Simulation summary

Sr2TbRuO6 [P21/c]; r2SCAN meta-GGA (remark: 4f moments left out); magnetic moment per atom 0.00 μB/atom
ScSiTe3 [R-3]; vdW-DF3-opt2; magnetic moment per atom 0.00 μB/atom
BiAlIrO6 [No. 149]; r2SCAN meta-GGA; magnetic moment per atom 0.00 μB/atom
KPtTaTe3 [P21/m]; r2SCAN meta-GGA; magnetic moment per atom 0.00 μB/atom
LiTiAl6 [No. 225]; r2SCAN meta-GGA; magnetic moment per atom 0.00 μB/atom
DyMg [Pm-3m]; r2SCAN meta-GGA (remark: 4f moments left out); magnetic moment per atom 0.00 μB/atom
ordered Mg0.75Cd0.25S [No. 6]; HSEsol; magnetic moment per atom 0.00 μB/atom
KRa3F6 [R-3m]; rev-vdW-DF2; magnetic moment per atom 0.00 μB/atom
RhAsO [No. 198]; DFT (PBE); magnetic moment per atom 0.00 μB/atom
Po3O4Te2 [No. 166]; r2SCAN+rVV10; magnetic moment per atom 0.00 μB/atom
TcPoS [No. 216]; r2SCAN meta-GGA; magnetic moment per atom 0.00 μB/atom
Ga3SbP2 [Imm2]; HSE06 hybrid DFT; magnetic moment per atom 0.00 μB/atom